First-principles data

| formula | symmetry | case | functional | result |
|---|---|---|---|---|
| orthorhombic barium indate | - | +2.4% uniaxial strain along [100] | r²SCAN | E_strain 2.685 meV atom⁻¹; σ (uniaxial, tension positive) 2.119 GPa |
| TlCs2Cl3 | Immm | +1.5% biaxial strain in the (001) plane | LDA | E_strain 1.676 meV atom⁻¹; mean in-plane stress σ_∥ (positive = tensile) 0.491 GPa |